First-principles data

* MgCd2ZnTe4 (I-4): MACE-MPA-0 (machine-learned potential) cell volume (16 atoms) 550.1 Å³
* CrRu (No. 221): BEEF-vdW cell volume (2 atoms) 26.73 Å³, volume per atom 13.36 Å³
* MgCd2HgS4 (Pm): r2SCAN+D4 cell volume 196.5 Å³, number of formula units Z 1
* InGaAl4N6 (No. 8): LDA cell volume 266.3 Å³, number of atoms in the cell 24
* Sc2NbO5 (No. 1): r²SCAN cell volume 193.4 Å³, number of atoms in the cell 16
* Ca4SSe3 (R-3m): GGA-PBEsol cell volume (hexagonal axes) 590.4 Å³, number of formula units Z 3
* SnSi2O6 (No. 21): GGA-PBEsol cell volume 291.7 Å³, number of formula units Z 2
* RbSrI3 (R3c): vdW-DF3-opt2 cell volume (hexagonal axes) 1442 Å³, number of atoms in the cell 30
* In3Al3N5P (No. 156): GGA-PBEsol cell volume (Z = 1) 172.4 Å³
* ZnCoGeO4 (No. 63): r2SCAN+U cell volume 309.1 Å³, number of formula units Z 4, volume per atom 11.04 Å³
* CsCu3O2 (No. 164): r²SCAN cell volume 126.2 Å³, number of atoms in the cell 6
* B2 cobalt aluminide (No. 221): LDA cell volume 21.92 Å³, number of atoms in the cell 2
* Ra2CaBr6 (P21/c): r2SCAN+rVV10 cell volume (Z = 2) 636.5 Å³, volume per atom 35.36 Å³
* Fe3TeO6 (No. 146): SevenNet-0 (machine-learned potential) cell volume (hexagonal axes, Z = 3) 347.7 Å³, volume per atom 11.59 Å³
* Li2TcI6 (No. 148): r2SCAN+rVV10 cell volume (hexagonal axes, 27 atoms) 876.4 Å³
* Tl2ZnSiTe4 (I-42m): r²SCAN cell volume 501.6 Å³, number of formula units Z 2, volume per atom 31.35 Å³
* kermesite (antimony oxysulfide) (No. 2): r2SCAN+rVV10 cell volume 445.2 Å³, number of atoms in the cell 20, volume per atom 22.26 Å³
* Hf3ZrN4 (No. 221): GGA-PBEsol cell volume (8 atoms) 91.53 Å³
* Zn2SnSiAs4 (I-4): r2SCAN+D3(BJ) cell volume 367.2 Å³, number of atoms in the cell 16, volume per atom 22.95 Å³
* cubic perovskite strontium hafnate: PET-OMAD-S (machine-learned potential) cell volume (5 atoms) 68.75 Å³, volume per atom 13.75 Å³
* HfSnTaSe6 (R3): r2SCAN+D3(BJ) cell volume (hexagonal axes) 682.0 Å³, number of formula units Z 3
* Au2ZnSnS4 (No. 121): GGA-PBEsol cell volume (16 atoms) 353.5 Å³, volume per atom 22.09 Å³
* AgAlTe2 (Amm2): MACE-MPA-0 (machine-learned potential) cell volume (32 atoms) 1029 Å³, volume per atom 32.15 Å³
* Na2PbMnP2O8 (No. 164): SevenNet-l3i5 (machine-learned potential) cell volume (14 atoms) 180.0 Å³